We ran PBEsol on hexagonal Ni₂VGe [P6₃/mmc] and found that its B_0 is 206 GPa.

When Cu4CdZnSi2S8 [P-42m] is calculated with r2SCAN, the lightest principal electron mass is 0.23 mₑ, the largest principal value of the conduction-band effective mass tensor is 0.30 mₑ, the vertical energy gap from the conduction band edge to the next band up is 0.74 eV, the smallest splitting between the lowest and next conduction bands near the conduction band minimum is 0.66 eV, the energy separation between the CBM and the opposite-spin conduction band edge is 0.00 eV and the lowest hole effective mass in any crystal direction is 1.08 mₑ.

When Ag on In's site in Ag2In2SeS3 [C2] (in the growth that favours it most) is calculated with r²SCAN+rVV10 with HSE06 band edges (remark: further charges may be stable), the ΔH_f (E_F = E_VBM + E_g/2) is 1.32 eV.

When tetragonal Ti₂CoCuSn₂ [P-4m2] is calculated with HSE06, the calculated electronic band gap is 0.42 eV.

We ran r²SCAN+rVV10 with HSE06 band edges on F_S in orthorhombic La₄Bi₂S₉ [Pnma] (Wyck. 4c, x/a = 0.5, y/b = 0.25, z/c = 0.61) and found that its transition level (−/+) above E_v is 1.30 eV and its transition level (−/+) below E_c is 0.40 eV.

We ran r²SCAN with HSE06 band edges on Hf₃Si₂ on top of InP(001) (remark: this method failed a lab check: a barrier's change between two contacts on one III–V crystal; this method failed a lab check: a barrier's change between two nitrides or other such compounds on Si or Ge) and found that its n-SBH is 0.26 eV and its p-SBH is 1.08 eV.

When triclinic CuAs₂O₆ [P-1] (lattice fixed to that of CuV₂O₆) is calculated with HSE06, the calculated electronic band gap is 2.94 eV.

We ran r2SCAN on neutral V_Ni in shandite Ni₃Sn₂S₂ (Ni-rich growth conditions) and found that its formation enthalpy is 0.45 eV.